Computed values

Holes in Ag3O (P-31m) was studied in r2SCAN + spin-orbit coupling (remark: The undoped crystal's own electrons and holes change the coefficient by 10 μV/K or more up to 10²¹ per cm³ at 300 K, up to 10²¹ at 600 K and up to 10²¹ at 900 K, and the second set's often at heavier doping and lower temperature too. Those values, of which some even have their sign reversed, hang on the overlap, and on giving electrons and holes the same relaxation time. r2SCAN can close a real gap. HSE06 gives these bands no gap), where its highest power factor normalised by the relaxation time at room temperature equals 0.014 ×10¹⁰ W/(m K² s), its highest power factor normalised by the relaxation time at 600 K equals 0.22 ×10¹⁰ W/(m K² s) and its highest power factor normalised by the relaxation time at 900 K equals 0.24 ×10¹⁰ W/(m K² s).
Within HSE06 + spin-orbit coupling, conduction electrons in orthorhombic ZrPtSi (Pnma, No. 62) is found to have a highest power factor normalised by the relaxation time at room temperature of 3.1 ×10¹⁰ W/(m K² s), a highest power factor normalised by the relaxation time at 600 K of 9.8 ×10¹⁰ W/(m K² s) and a highest power factor normalised by the relaxation time at 900 K of 18 ×10¹⁰ W/(m K² s).
Within HSE06 + spin-orbit coupling, mobile holes (h⁺) in monoclinic V2WO8 (Cm, No. 8) is found to have a highest power factor normalised by the relaxation time at room temperature of 9.4 ×10¹⁰ W/(m K² s), a highest power factor normalised by the relaxation time at 600 K of 28 ×10¹⁰ W/(m K² s) and a highest power factor normalised by the relaxation time at 900 K of 44 ×10¹⁰ W/(m K² s).
Conduction electrons in trigonal SrMg2As2 (P-3m1, No. 164) was studied in r2SCAN + spin-orbit coupling, where its highest power factor normalised by the relaxation time at room temperature equals 17 ×10¹⁰ W/(m K² s), its highest power factor normalised by the relaxation time at 600 K equals 44 ×10¹⁰ W/(m K² s) and its highest power factor normalised by the relaxation time at 900 K equals 72 ×10¹⁰ W/(m K² s).
Within r2SCAN + spin-orbit coupling, mobile holes (h⁺) in laurionite-type Ba(OH)I is found to have a largest ratio of power factor to scattering time at room temperature with a thermopower of at least 100 μV/K in magnitude of 8.4 ×10¹⁰ W/(m K² s).
Within r2SCAN + spin-orbit coupling, holes in BaVO3Cl (Pnma) is found to have a highest power factor normalised by the relaxation time at room temperature of 11 ×10¹⁰ W/(m K² s), a highest power factor normalised by the relaxation time at 600 K of 12 ×10¹⁰ W/(m K² s) and a highest power factor normalised by the relaxation time at 900 K of 11 ×10¹⁰ W/(m K² s).
Within HSE06 + spin-orbit coupling, conduction electrons in tetragonal CaHI (P4/nmm, No. 129) is found to have a highest power factor normalised by the relaxation time at room temperature of 5.7 ×10¹⁰ W/(m K² s) and a highest power factor normalised by the relaxation time at 900 K of 35 ×10¹⁰ W/(m K² s).
Within r2SCAN + spin-orbit coupling, conduction electrons in monoclinic In6Se7 (P2_1/m, No. 11) (remark: The undoped crystal's own electrons and holes change the coefficient by 10 μV/K or more up to 10¹⁸ per cm³ at 300 K, up to 10¹⁹ at 600 K and up to 10²⁰ at 900 K, and the second set's often at heavier doping and lower temperature too. Those values hang on the gap, and on giving electrons and holes the same relaxation time. r2SCAN usually makes a gap too narrow. HSE06 gives these bands a gap of 0.30 eV) is found to have a highest power factor normalised by the relaxation time at room temperature of 5.3 ×10¹⁰ W/(m K² s), a highest power factor normalised by the relaxation time at 600 K of 16 ×10¹⁰ W/(m K² s) and a highest power factor normalised by the relaxation time at 900 K of 27 ×10¹⁰ W/(m K² s).
Within r2SCAN + spin-orbit coupling, conduction electrons in monetite (CaHPO4) (P1, No. 1) is found to have a highest power factor normalised by the relaxation time at room temperature of 3.0 ×10¹⁰ W/(m K² s), a highest power factor normalised by the relaxation time at 600 K of 8.3 ×10¹⁰ W/(m K² s) and a highest power factor normalised by the relaxation time at 900 K of 15 ×10¹⁰ W/(m K² s).
Conduction electrons in trigonal YAgS2 (P3m1, No. 156) was studied in HSE06 + spin-orbit coupling, where its highest power factor normalised by the relaxation time at room temperature equals 22 ×10¹⁰ W/(m K² s), its highest power factor normalised by the relaxation time at 600 K equals 64 ×10¹⁰ W/(m K² s) and its highest power factor normalised by the relaxation time at 900 K equals 100 ×10¹⁰ W/(m K² s).
Within HSE06 + spin-orbit coupling, mobile holes (h⁺) in monoclinic ZnIn2SeS3 (P2/m, No. 10) is found to have a largest ratio of power factor to scattering time at room temperature with a thermopower of at least 100 μV/K in magnitude of 5.5 ×10¹⁰ W/(m K² s).
Within r2SCAN + spin-orbit coupling, mobile holes (h⁺) in orthorhombic MoO2F2 (Pmc2_1, No. 26) is found to have a highest power factor normalised by the relaxation time at room temperature of 10 ×10¹⁰ W/(m K² s), a highest power factor normalised by the relaxation time at 600 K of 19 ×10¹⁰ W/(m K² s) and a highest power factor normalised by the relaxation time at 900 K of 26 ×10¹⁰ W/(m K² s).
Mobile holes (h⁺) in monoclinic MgP2O6 (C2/c, No. 15) was studied in HSE06 + spin-orbit coupling, where its highest power factor normalised by the relaxation time at room temperature equals 11 ×10¹⁰ W/(m K² s), its highest power factor normalised by the relaxation time at 600 K equals 11 ×10¹⁰ W/(m K² s) and its highest power factor normalised by the relaxation time at 900 K equals 10 ×10¹⁰ W/(m K² s).
Conduction electrons in monoclinic Hf3Pd4As4 (Pm, No. 6) was studied in r2SCAN + spin-orbit coupling (remark: The undoped crystal's own electrons and holes change the coefficient by 10 μV/K or more up to 10²⁰ per cm³ at 300 K, up to 10²¹ at 600 K and up to 10²¹ at 900 K, and the second set's often at heavier doping and lower temperature too. Those values, of which some even have their sign reversed, hang on the overlap, and on giving electrons and holes the same relaxation time. r2SCAN can close a real gap. HSE06 gives these bands no gap), where its highest power factor normalised by the relaxation time at room temperature equals 1.4 ×10¹⁰ W/(m K² s), its highest power factor normalised by the relaxation time at 600 K equals 4.1 ×10¹⁰ W/(m K² s) and its highest power factor normalised by the relaxation time at 900 K equals 5.3 ×10¹⁰ W/(m K² s).
Within HSE06 + spin-orbit coupling, electrons in In2ZrBr6 (P4/mnc) is found to have a highest power factor normalised by the relaxation time at room temperature of 9.9 ×10¹⁰ W/(m K² s), a highest power factor normalised by the relaxation time at 600 K of 21 ×10¹⁰ W/(m K² s) and a highest power factor normalised by the relaxation time at 900 K of 25 ×10¹⁰ W/(m K² s).
Conduction electrons in trigonal BaZrV2O8 (P-3m1, No. 164) was studied in HSE06 + spin-orbit coupling, where its highest power factor normalised by the relaxation time at room temperature equals 9.8 ×10¹⁰ W/(m K² s), its highest power factor normalised by the relaxation time at 600 K equals 24 ×10¹⁰ W/(m K² s) and its highest power factor normalised by the relaxation time at 900 K equals 35 ×10¹⁰ W/(m K² s).
Within r2SCAN + spin-orbit coupling, holes in Ge2TeSe (Pm) (remark: The undoped crystal's own electrons and holes change the coefficient by 10 μV/K or more up to 10¹⁸ per cm³ at 300 K, up to 10¹⁹ at 600 K and up to 10²⁰ at 900 K, and the second set's often at heavier doping and lower temperature too. Those values hang on the gap, and on giving electrons and holes the same relaxation time. r2SCAN usually makes a gap too narrow. HSE06 gives these bands a gap of 0.11 eV) is found to have a highest power factor normalised by the relaxation time at room temperature of 16 ×10¹⁰ W/(m K² s), a highest power factor normalised by the relaxation time at 600 K of 49 ×10¹⁰ W/(m K² s) and a highest power factor normalised by the relaxation time at 900 K of 86 ×10¹⁰ W/(m K² s).
Within r2SCAN + spin-orbit coupling, mobile holes (h⁺) in orthorhombic CuAlTeSe (I2_12_12_1, No. 24) (remark: The undoped crystal's own electrons and holes change the coefficient by 10 μV/K or more up to 10¹⁸ per cm³ at 900 K, and the second set's often at heavier doping and lower temperature too. Those values hang on the gap, and on giving electrons and holes the same relaxation time. r2SCAN usually makes a gap too narrow. HSE06 gives these bands a gap of 1.70 eV) is found to have a largest ratio of power factor to scattering time at room temperature with a thermopower of at least 100 μV/K in magnitude of 8.1 ×10¹⁰ W/(m K² s).
Within HSE06 + spin-orbit coupling, mobile holes (h⁺) in monoclinic La2O(CN2)2 (C2/c, No. 15) is found to have a highest power factor normalised by the relaxation time at room temperature of 17 ×10¹⁰ W/(m K² s), a highest power factor normalised by the relaxation time at 600 K of 35 ×10¹⁰ W/(m K² s) and a highest power factor normalised by the relaxation time at 900 K of 45 ×10¹⁰ W/(m K² s).
Conduction electrons in monoclinic AgIn(SO4)2 (C2/m, No. 12) was studied in HSE06 + spin-orbit coupling, where its highest power factor normalised by the relaxation time at room temperature equals 3.0 ×10¹⁰ W/(m K² s), its highest power factor normalised by the relaxation time at 600 K equals 8.2 ×10¹⁰ W/(m K² s) and its highest power factor normalised by the relaxation time at 900 K equals 15 ×10¹⁰ W/(m K² s).
Mobile holes (h⁺) in tetragonal Si2BAs (I-42d, No. 122) was studied in r2SCAN + spin-orbit coupling (remark: The undoped crystal's own electrons and holes change the coefficient by 10 μV/K or more up to 10¹⁸ per cm³ at 300 K, up to 10¹⁹ at 600 K and up to 10²⁰ at 900 K, and the second set's often at heavier doping and lower temperature too. Those values hang on the gap, and on giving electrons and holes the same relaxation time. r2SCAN usually makes a gap too narrow. HSE06 gives these bands a gap of 0.58 eV), where its largest ratio of power factor to scattering time at room temperature with a thermopower of at least 100 μV/K in magnitude equals 11 ×10¹⁰ W/(m K² s).
Within HSE06 + spin-orbit coupling, electrons in AgScSnS4 (Imma) is found to have a largest ratio of power factor to scattering time at room temperature with a thermopower of at least 100 μV/K in magnitude of 1.9 ×10¹⁰ W/(m K² s), a largest ratio of power factor to scattering time at 600 K with a thermopower of at least 100 μV/K in magnitude of 5.1 ×10¹⁰ W/(m K² s) and a largest ratio of power factor to scattering time at 900 K with a thermopower of at least 100 μV/K in magnitude of 15 ×10¹⁰ W/(m K² s).
Within HSE06 + spin-orbit coupling, conduction electrons in rhombohedral MgHgSe2 (R3m, No. 160) is found to have a highest power factor normalised by the relaxation time at room temperature of 1.3 ×10¹⁰ W/(m K² s), a highest power factor normalised by the relaxation time at 600 K of 3.4 ×10¹⁰ W/(m K² s) and a highest power factor normalised by the relaxation time at 900 K of 6.2 ×10¹⁰ W/(m K² s).
Conduction electrons in zircon-type LuVO4 was studied in HSE06 + spin-orbit coupling, where its highest power factor normalised by the relaxation time at room temperature equals 4.4 ×10¹⁰ W/(m K² s), its highest power factor normalised by the relaxation time at 600 K equals 12 ×10¹⁰ W/(m K² s) and its highest power factor normalised by the relaxation time at 900 K equals 20 ×10¹⁰ W/(m K² s).
Electrons in Zn3WN4 (I-42m) was studied in r2SCAN + spin-orbit coupling, where its highest power factor normalised by the relaxation time at room temperature equals 12 ×10¹⁰ W/(m K² s), its highest power factor normalised by the relaxation time at 600 K equals 30 ×10¹⁰ W/(m K² s) and its highest power factor normalised by the relaxation time at 900 K equals 47 ×10¹⁰ W/(m K² s).
Electrons in Cu2MgS2 (P-3m1) was studied in r2SCAN + spin-orbit coupling, where its highest power factor normalised by the relaxation time at room temperature equals 1.8 ×10¹⁰ W/(m K² s), its highest power factor normalised by the relaxation time at 600 K equals 10 ×10¹⁰ W/(m K² s) and its highest power factor normalised by the relaxation time at 900 K equals 29 ×10¹⁰ W/(m K² s).
Within r2SCAN + spin-orbit coupling, conduction electrons in rhombohedral MgAl10O16 (R3m, No. 160) is found to have a highest power factor normalised by the relaxation time at room temperature of 2.6 ×10¹⁰ W/(m K² s), a highest power factor normalised by the relaxation time at 600 K of 7.3 ×10¹⁰ W/(m K² s) and a highest power factor normalised by the relaxation time at 900 K of 13 ×10¹⁰ W/(m K² s).
Conduction electrons in cubic ZnTe was studied in HSE06 + spin-orbit coupling, where its largest ratio of power factor to scattering time at room temperature with a thermopower of at least 100 μV/K in magnitude equals 1.4 ×10¹⁰ W/(m K² s).
Electrons in SnGeO4 (Cmmm) was studied in HSE06 + spin-orbit coupling, where its highest power factor normalised by the relaxation time at room temperature equals 2.0 ×10¹⁰ W/(m K² s), its highest power factor normalised by the relaxation time at 600 K equals 5.6 ×10¹⁰ W/(m K² s) and its highest power factor normalised by the relaxation time at 900 K equals 10 ×10¹⁰ W/(m K² s).
Mobile holes (h⁺) in monoclinic Ag2MgSiSe3S (Cm, No. 8) was studied in HSE06 + spin-orbit coupling, where its highest power factor normalised by the relaxation time at room temperature equals 13 ×10¹⁰ W/(m K² s), its highest power factor normalised by the relaxation time at 600 K equals 29 ×10¹⁰ W/(m K² s) and its highest power factor normalised by the relaxation time at 900 K equals 39 ×10¹⁰ W/(m K² s).
Mobile holes (h⁺) in monoclinic Ag2In2SeS3 (C2, No. 5) was studied in r2SCAN + spin-orbit coupling (remark: The undoped crystal's own electrons and holes change the coefficient by 10 μV/K or more up to 10¹⁹ per cm³ at 900 K, and the second set's often at heavier doping and lower temperature too. Those values hang on the gap, and on giving electrons and holes the same relaxation time. r2SCAN usually makes a gap too narrow. HSE06 gives these bands a gap of 1.36 eV), where its largest ratio of power factor to scattering time at room temperature with a thermopower of at least 100 μV/K in magnitude equals 8.3 ×10¹⁰ W/(m K² s).
Within HSE06 + spin-orbit coupling, mobile holes (h⁺) in orthorhombic BaLaAuSe2S (Cmcm, No. 63) is found to have a largest ratio of power factor to scattering time at room temperature with a thermopower of at least 100 μV/K in magnitude of 3.9 ×10¹⁰ W/(m K² s).